Computed values

amorphous Fe0.56B0.27Ge0.11C0.06 by r²SCAN (remark: a learned potential made the glass) -> specific heat capacity in the harmonic approximation at 100 K 0.235 J/g·K, specific heat capacity in the harmonic approximation at 150 K 0.335 J/g·K, specific heat capacity in the harmonic approximation at 200 K 0.401 J/g·K, specific heat capacity in the harmonic approximation at 250 K 0.446 J/g·K, specific heat capacity in the harmonic approximation at 300 K 0.476 J/g·K, specific heat capacity in the harmonic approximation at 400 K 0.514 J/g·K
ScPd3 on AlGaN2(000-1) by r²SCAN -> specific interfacial energy 1.25 J m-2
Pb4CdTe5 in I4/mmm, tetragonal by r²SCAN shifted to the HSE06 gap + spin-orbit coupling -> calculated E_onset − Eg 0.10 eV, optical absorption edge at 10 μm⁻¹ (direct transitions only) 1.00 eV, 589 nm absorption coefficient due to k-conserving transitions 94 per μm, ideal solar cell efficiency η (thickness L = 0.5 μm, direct absorption) 11.6 %
KPtGe2 in Cmcm, orthorhombic by r²SCAN -> mean atoms-in-molecules (AIM) charge on K 0.77 e, mean atoms-in-molecules (AIM) charge on Pt -1.06 e, mean atoms-in-molecules (AIM) charge on Ge 0.15 e
MgIn2Ga2 in P4/mbm, tetragonal by r²SCAN -> Drude plasma frequency 7.73 eV, rms electron group velocity at EF 11.1 ×10⁵ m/s, ρ0λ product 9.78 ×10⁻¹⁶ Ω m², smallest principal plasma frequency 7.28 eV, ωp,max 8.57 eV, electrical resistivity times electron mean free path (ρ·λ) for transport along the best axis 8.32 ×10⁻¹⁶ Ω m²
TiS3 in P21/m, Ti vacancy by r²SCAN+rVV10 with HSE06 band edges -> ZPL (h⁺ capture at q = -2) 0.72 eV, E_rel (h⁺ capture at q = -2) 0.08 eV, emission peak energy for radiative hole capture in charge state -2 0.64 eV, free-to-bound emission linewidth at 300 K (hole capture in charge state -2) 0.15 eV
χ-WCo3, 300 K by r²SCAN (remark: metallic, and in good metals electrons carry most of the heat; the lattice part leaves out scattering by electrons, so may be too high) -> lattice contribution to the thermal conductivity parallel to a 17 W/m-K, κL along b 17 W/m-K, κph ∥ c 22 W/m-K
Dy2CdGe2 in P4/mbm, electrons by HSE -> thermoelectric power (TEP) at 300 K with doping of 1e+18 per cubic centimetre 0 uV/K, thermoelectric power (TEP) at 300 K with doping of 1e+19 per cubic centimetre 0 uV/K, thermoelectric power (TEP) at 300 K with doping of 1e+20 per cubic centimetre 0 uV/K, thermoelectric power (TEP) at 300 K with doping of 1e+21 per cubic centimetre 1 uV/K